compound, symmetry, case, theory, remark, result, expt.
BaU₂Te₅, No. 140, -, r²SCAN+rVV10, -, "band centre from the valence band top (filled shells, Te 5s) -10.79 eV; electrons per atom (filled shells, Te 5p) 4.4; band centre from the valence band top (filled shells, Te 5p) -2.43 eV", -
ordered Hf₂BiAs₀.₅P₀.₅, No. 164, -, r2SCAN, -, nearest neighbours (Hf–P) 2.58 Å; nearest neighbours (Hf–As) 2.65 Å; nearest neighbours (Hf–Bi) 2.99 Å, -
Nd₄Si₂O₇Se₃, No. 141, -, r2SCAN, -, electron mass (in the ab plane) 3.2 m_e; electron mass (along c) 0.99 m_e, -
a-Zr₀.₅Ti₀.₃₆Bi₀.₁₄O₁.₉₃, -, -, r²SCAN+rVV10, a learned potential made the glass, harmonic heat capacity (100 K) 0.177 J/(g K); harmonic heat capacity (150 K) 0.276 J/(g K); harmonic heat capacity (200 K) 0.354 J/(g K); harmonic heat capacity (250 K) 0.410 J/(g K); harmonic heat capacity (300 K) 0.451 J/(g K); harmonic heat capacity (400 K) 0.503 J/(g K), -
Cd₄BeSe₅, No. 82, mobile holes (h⁺), r²SCAN+SOC, -, Seebeck coefficient at 300 K (doping 1e+18 per cm³) 518 μV/K; Seebeck coefficient at 300 K (doping 1e+19 per cm³) 323 μV/K; Seebeck coefficient at 300 K (doping 1e+20 per cm³) 147 μV/K; Seebeck coefficient at 300 K (doping 1e+21 per cm³) 49 μV/K, -
BaCuZnF₇, No. 14, -, r2SCAN, -, "electrons per atom (filled shells, Ba 5p) 6.0; band centre from the valence band top (filled shells, Ba 5p) -9.09 eV; electrons per atom (filled shells, Cu 3d) 8.7; band centre from the valence band top (filled shells, Cu 3d) -3.66 eV; electrons per atom (filled shells, Zn 3d) 9.9; band centre from the valence band top (filled shells, Zn 3d) -2.92 eV", -
SmPdIn, No. 189, -, r2SCAN, -, shear modulus 25 GPa; Young's modulus 67 GPa, -
C₁₈H₁₄CuN₈O₈S₂, No. 2, -, r²SCAN+rVV10 shifted to the HSE06 gap, -, refractive index at long wavelengths 1.83; electronic permittivity 3.34; refractive index at 589 nm 1.89; birefringence at long wavelengths 0.352; birefringence at 589 nm 0.388; Abbe number 16, -
Ba₂InAlO₅, No. 194, n-type conduction, HSE06+SOC, -, Seebeck coefficient at 600 K (doping 1e+18 per cm³) -486 μV/K; Seebeck coefficient at 600 K (doping 1e+19 per cm³) -291 μV/K; Seebeck coefficient at 600 K (doping 1e+20 per cm³) -117 μV/K, -
Sc₂Ir₃Zn, No. 164, -, r2SCAN, -, mean Bader basin volume (Sc) 9.0 Å³; mean Bader basin volume (Ir) 21.2 Å³; mean Bader basin volume (Zn) 11.1 Å³, -
BC8 Si, -, uniaxially strained by +1.2% along [001], WC, -, "energy relative to the unstrained cell 1.337 meV/atom; uniaxial stress, positive in tension 1.965 GPa", -
L12 FePt₃, -, "Si_Fe center, 1 out of 8", r2SCAN, not the ground state, density of states within about 0.4 eV of the Fermi level 0.749 states/eV per atom; spin polarisation near the Fermi level -27.61 %; net spin moment of the cell 33.96 μB; largest spin moment on one atom 3.611 μB, -
Nb12WO33, C2, -, HSE06, -, volume 13.7 Å³/atom, -
CaSb₂, No. 11, "(001) slab, Sb termination above Ca", r²SCAN+rVV10, -, work function 3.15 eV, -
Rb₃CuO₂, No. 14, at 300 kelvin, r2SCAN, -, cubic forces at classical thermal displacements percent of harmonic 27; four phonon percent of heat carrying phonons scattering 19; tunnelling percent of conductivity 38, -
KGa(SeO₄)₂, No. 12, -, r2SCAN, -, distance to the next valence band 0.11 eV, -
Ag₂SiO₃, No. 19, "(011) slab, Ag termination above half a plane of Ag and O, from the bulk band edges", r2SCAN, -, surface electron affinity 3.71 eV, -
B-V₂O₅, No. 15, -, r2SCAN, -, strongest Raman line 897 cm-1; strongest Raman line percent of area 26; strongest Raman line efficiency 6800 ×10⁻⁹ per cm per sr; total Raman efficiency 27000 ×10⁻⁹ per cm per sr; mean electronic permittivity 7.94, V2O5 (Pmmn): electronic permittivity 4
Ba₃Y₂Cu₂PtO₁₀, No. 12, -, r²SCAN+U, -, shear modulus 56 GPa; Young's modulus 144 GPa, -
In₂Se, No. 164, -, HSEsol, -, calculated band gap 0.00 eV, -
ordered AgIn₀.₅Al₀.₅SSe, No. 5, -, MACE-MPA-0+D3(BJ) (machine-learned potential), -, formation energy -0.57 eV/atom, -
C3H3BrO2, Cmc21, at 2 GPa, HSE06+BSE, -, binding energy of the lowest direct exciton 1.812 eV; energy of the lowest bright exciton 3.228 eV; onset of strong absorption (10 per μm) 3.092 eV, -
Na(110) on SiC(10−10) (4H structure), -, -, r²SCAN+rVV10, this method failed its lab check, work of separation 1.41 J/m²; work of adhesion (at most twice the metal's surface energy) 0.53 J/m²; contact angle 0 degrees, -
Mn₂Co₂Al₇, No. 12, -2% (001) biaxial strain, MACE-MPA-0 (machine-learned potential), -, volume 13.1 Å³/atom, -